Computed values

Crystal & Space group & Theory & Result \\
\hline
rhombohedral Na$_3$WO$_3$F$_3$ & R3, rhombohedral & r2SCAN & electron DOS mass m$_{de}$ 3.2 m₀; effective density of states in the conduction band at 300 K 1.4e+20 per cm³; energy separation between the two lowest conduction bands 0.47 eV; hole mass 14 m₀; m*$_{DOS}$,h 26 m₀; VB effective density of states at 300 K 3.4e+21 per cm³ \\
RbTl2GeS3 & C2/m & r²SCAN+rVV10 & electron DOS mass m$_{de}$ 1.1 m₀; effective density of states in the conduction band at 300 K 2.8e+19 per cm³; energy separation between the two lowest conduction bands 0.41 eV; hole mass 1.6 m₀; m*$_{DOS}$,h 3.7 m₀; VB effective density of states at 300 K 1.8e+20 per cm³ \\
orthorhombic Cs$_2$TlP & Imm2, orthorhombic & r²SCAN+rVV10 & electron DOS mass m$_{de}$ 1.4 m₀; effective density of states in the conduction band at 300 K 4.3e+19 per cm³; energy separation between the two lowest conduction bands 0.96 eV; hole mass 1.6 m₀; m*$_{DOS}$,h 4.1 m₀; VB effective density of states at 300 K 2.1e+20 per cm³ \\
C5H5NO2 & P212121 & r²SCAN+rVV10 & electron DOS mass m$_{de}$ 9.4 m₀; effective density of states in the conduction band at 300 K 7.2e+20 per cm³; energy separation between the two lowest conduction bands 0.00 eV; hole mass 11 m₀; m*$_{DOS}$,h 21 m₀; VB effective density of states at 300 K 2.3e+21 per cm³ \\
hexagonal MgO & P6$_3$/mmc, hexagonal & r2SCAN & electron DOS mass m$_{de}$ 0.44 m₀; effective density of states in the conduction band at 300 K 7.4e+18 per cm³; energy separation between the two lowest conduction bands 0.00 eV; hole mass 2.1 m₀; m*$_{DOS}$,h 5.2 m₀; VB effective density of states at 300 K 2.9e+20 per cm³ \\
triclinic C$_{14}$H$_{22}$N$_8$O$_{12}$ & P$\bar{1}$, triclinic & r²SCAN+rVV10 & electron DOS mass m$_{de}$ 6.6 m₀; effective density of states in the conduction band at 300 K 4.2e+20 per cm³; energy separation between the two lowest conduction bands 0.14 eV; hole mass 45 m₀; m*$_{DOS}$,h 14 m₀; VB effective density of states at 300 K 1.3e+21 per cm³ \\
orthorhombic MgVO$_3$ & Pnma, orthorhombic & r²SCAN+U & electron DOS mass m$_{de}$ 2.0 m₀; effective density of states in the conduction band at 300 K 7.2e+19 per cm³; ΔE to next CB (same spin) 0.64 eV; hole mass 4.1 m₀; m*$_{DOS}$,h 8.6 m₀; VB effective density of states at 300 K 6.3e+20 per cm³ \\
K2Mo3O10 & C2/c & r2SCAN & electron DOS mass m$_{de}$ 17 m₀; effective density of states in the conduction band at 300 K 1.8e+21 per cm³; energy separation between the two lowest conduction bands 0.00 eV; hole mass 7.9 m₀; m*$_{DOS}$,h 8.2 m₀; VB effective density of states at 300 K 5.9e+20 per cm³ \\
trigonal CeNiPuO$_6$ & P$\bar{3}$1c, trigonal & r²SCAN+U & electron DOS mass m$_{de}$ 12 m₀; effective density of states in the conduction band at 300 K 1e+21 per cm³; ΔE to next CB (same spin) 0.00 eV; energy separation to the opposite-spin conduction band minimum 0.37 eV; hole mass 20 m₀; m*$_{DOS}$,h 15 m₀ \\
rhombohedral Ca$_6$N$_2$Te$_3$ & R$\bar{3}$c, rhombohedral & r²SCAN+rVV10 & electron DOS mass m$_{de}$ 3.9 m₀; effective density of states in the conduction band at 300 K 1.9e+20 per cm³; energy separation between the two lowest conduction bands 0.00 eV; hole mass 0.58 m₀; m*$_{DOS}$,h 0.64 m₀; VB effective density of states at 300 K 1.3e+19 per cm³ \\
monoclinic NaLiZn$_2$F$_6$ & C2/c, monoclinic & r2SCAN & electron DOS mass m$_{de}$ 0.66 m₀; effective density of states in the conduction band at 300 K 1.4e+19 per cm³; energy separation between the two lowest conduction bands 2.79 eV; hole mass 4.1 m₀; m*$_{DOS}$,h 6.8 m₀; VB effective density of states at 300 K 4.5e+20 per cm³ \\
monoclinic V$_3$SbO$_9$ & Cc, monoclinic & r2SCAN & electron DOS mass m$_{de}$ 1.9 m₀; effective density of states in the conduction band at 300 K 6.7e+19 per cm³; energy separation between the two lowest conduction bands 0.15 eV; hole mass 8.6 m₀; m*$_{DOS}$,h 11 m₀; VB effective density of states at 300 K 9.1e+20 per cm³ \\
rhombohedral CeBr$_2$F & R3m, rhombohedral & r²SCAN+rVV10 & electron DOS mass m$_{de}$ 21 m₀; effective density of states in the conduction band at 300 K 2.4e+21 per cm³; ΔE to next CB (same spin) 0.02 eV; energy separation to the opposite-spin conduction band minimum 0.87 eV; m*$_{DOS}$,h 20 m₀; VB effective density of states at 300 K 2.3e+21 per cm³ \\
trigonal Ni(N$_2$H$_4$)$_3$(NO$_3$)$_2$ & P$\bar{3}$c1, trigonal & r²SCAN+rVV10 & electron DOS mass m$_{de}$ 9.3 m₀; effective density of states in the conduction band at 300 K 7.1e+20 per cm³; ΔE to next CB (same spin) 0.00 eV; hole mass 50 m₀; m*$_{DOS}$,h 27 m₀; VB effective density of states at 300 K 3.5e+21 per cm³ \\
triclinic C$_{12}$H$_{12}$CuN$_{10}$O$_6$ & P$\bar{1}$, triclinic & r²SCAN+rVV10 & electron DOS mass m$_{de}$ 13 m₀; effective density of states in the conduction band at 300 K 1.1e+21 per cm³; ΔE to next CB (same spin) 1.60 eV; energy separation to the opposite-spin conduction band minimum 1.61 eV; hole mass 19 m₀; m*$_{DOS}$,h 14 m₀ \\
monoclinic Pb$_3$MgNb$_2$O$_9$ & Cm, monoclinic & r2SCAN & electron DOS mass m$_{de}$ 2.6 m₀; effective density of states in the conduction band at 300 K 1e+20 per cm³; energy separation between the two lowest conduction bands 0.48 eV; hole mass 0.75 m₀; m*$_{DOS}$,h 1.3 m₀; VB effective density of states at 300 K 3.7e+19 per cm³ \\
monoclinic RbGaHfSe$_3$ & P2$_1$/m, monoclinic & r²SCAN+rVV10 & electron DOS mass m$_{de}$ 1.4 m₀; effective density of states in the conduction band at 300 K 4e+19 per cm³; energy separation between the two lowest conduction bands 0.34 eV; hole mass 1.2 m₀; m*$_{DOS}$,h 2.2 m₀; VB effective density of states at 300 K 7.9e+19 per cm³ \\
RbSrErBr6 & P-31c & r²SCAN+rVV10 & electron DOS mass m$_{de}$ 7.8 m₀; effective density of states in the conduction band at 300 K 5.5e+20 per cm³; energy separation between the two lowest conduction bands 0.00 eV; hole mass 5.1 m₀; m*$_{DOS}$,h 11 m₀; VB effective density of states at 300 K 9e+20 per cm³ \\
monoclinic MgGa$_2$TeS$_6$ & C2/c, monoclinic & r2SCAN & electron DOS mass m$_{de}$ 2.5 m₀; effective density of states in the conduction band at 300 K 9.8e+19 per cm³; energy separation between the two lowest conduction bands 0.12 eV; hole mass 1.3 m₀; m*$_{DOS}$,h 3.9 m₀; VB effective density of states at 300 K 1.9e+20 per cm³ \\
monoclinic Ba$_4$PdRe$_2$O$_{12}$ & C2/m, monoclinic & r2SCAN & electron DOS mass m$_{de}$ 2.5 m₀; effective density of states in the conduction band at 300 K 9.8e+19 per cm³; energy separation between the two lowest conduction bands 0.13 eV; hole mass 5.1 m₀; m*$_{DOS}$,h 6.7 m₀; VB effective density of states at 300 K 4.3e+20 per cm³ \\
Ca2LaRuO6 & #7 & r2SCAN & electron DOS mass m$_{de}$ 10 m₀; effective density of states in the conduction band at 300 K 7.9e+20 per cm³; ΔE to next CB (same spin) 0.00 eV; hole mass 16 m₀; m*$_{DOS}$,h 13 m₀; VB effective density of states at 300 K 1.2e+21 per cm³ \\
orthorhombic DyErAg$_2$Te$_4$ & Cmm2, orthorhombic & r²SCAN+rVV10 & electron DOS mass m$_{de}$ 0.83 m₀; effective density of states in the conduction band at 300 K 1.9e+19 per cm³; energy separation between the two lowest conduction bands 0.07 eV; hole mass 0.43 m₀; m*$_{DOS}$,h 0.42 m₀; VB effective density of states at 300 K 6.9e+18 per cm³ \\
monoclinic BaHgBe$_2$F$_8$ & C2/m, monoclinic & r2SCAN & electron DOS mass m$_{de}$ 1.1 m₀; effective density of states in the conduction band at 300 K 3.1e+19 per cm³; energy separation between the two lowest conduction bands 3.38 eV; hole mass 13 m₀; m*$_{DOS}$,h 20 m₀; VB effective density of states at 300 K 2.2e+21 per cm³ \\
trigonal NaTlTiF$_6$ & P312, trigonal & r2SCAN & electron DOS mass m$_{de}$ 28 m₀; effective density of states in the conduction band at 300 K 3.7e+21 per cm³; energy separation between the two lowest conduction bands 0.00 eV; hole mass 1.5 m₀; m*$_{DOS}$,h 1.5 m₀; VB effective density of states at 300 K 4.5e+19 per cm³ \\
hexagonal CsTlY$_2$S$_4$ & P$\bar{6}$m2, hexagonal & r²SCAN+rVV10 & electron DOS mass m$_{de}$ 3.0 m₀; effective density of states in the conduction band at 300 K 1.3e+20 per cm³; energy separation between the two lowest conduction bands 0.24 eV; hole mass 0.90 m₀; m*$_{DOS}$,h 1.1 m₀; VB effective density of states at 300 K 3e+19 per cm³ \\
Ba2Cu2USe5 & #12 & r²SCAN+rVV10 & electron DOS mass m$_{de}$ 4.1 m₀; effective density of states in the conduction band at 300 K 2.1e+20 per cm³; ΔE to next CB (same spin) 0.22 eV; energy separation to the opposite-spin conduction band minimum 0.46 eV; hole mass 1.6 m₀; m*$_{DOS}$,h 1.5 m₀ \\
CsTlSnS3 & P-1 & r²SCAN+rVV10 & electron DOS mass m$_{de}$ 2.3 m₀; effective density of states in the conduction band at 300 K 8.7e+19 per cm³; energy separation between the two lowest conduction bands 0.33 eV; hole mass 1.6 m₀; m*$_{DOS}$,h 1.6 m₀; VB effective density of states at 300 K 5.1e+19 per cm³ \\
orthorhombic BaAl$_2$Te$_2$Se$_2$ & Cccm, orthorhombic & r²SCAN+rVV10 & electron DOS mass m$_{de}$ 0.44 m₀; effective density of states in the conduction band at 300 K 7.4e+18 per cm³; energy separation between the two lowest conduction bands 0.69 eV; hole mass 0.76 m₀; m*$_{DOS}$,h 1.7 m₀; VB effective density of states at 300 K 5.5e+19 per cm³ \\
triclinic MgTi$_2$O$_4$ & P1, triclinic & r²SCAN+U & electron DOS mass m$_{de}$ 3.6 m₀; effective density of states in the conduction band at 300 K 1.7e+20 per cm³; ΔE to next CB (same spin) 0.08 eV; hole mass 9.9 m₀; m*$_{DOS}$,h 13 m₀; VB effective density of states at 300 K 1.2e+21 per cm³ \\
KSrF3 & Pnma & r2SCAN & electron DOS mass m$_{de}$ 0.56 m₀; effective density of states in the conduction band at 300 K 1.1e+19 per cm³; energy separation between the two lowest conduction bands 1.69 eV; hole mass 21 m₀; m*$_{DOS}$,h 38 m₀; VB effective density of states at 300 K 5.8e+21 per cm³ \\
tetragonal Cs$_2$RbSr$_2$Cl$_7$ & I4/mmm, tetragonal & r²SCAN+rVV10 & electron DOS mass m$_{de}$ 0.45 m₀; effective density of states in the conduction band at 300 K 7.5e+18 per cm³; energy separation between the two lowest conduction bands 0.62 eV; hole mass 6.7 m₀; m*$_{DOS}$,h 8.4 m₀; VB effective density of states at 300 K 6.1e+20 per cm³ \\
rhombohedral Ba$_2$NCl & R3m, rhombohedral & r²SCAN+rVV10 & electron DOS mass m$_{de}$ 1.6 m₀; effective density of states in the conduction band at 300 K 4.9e+19 per cm³; energy separation between the two lowest conduction bands 1.94 eV; hole mass 7.0 m₀; m*$_{DOS}$,h 20 m₀; VB effective density of states at 300 K 2.2e+21 per cm³ \\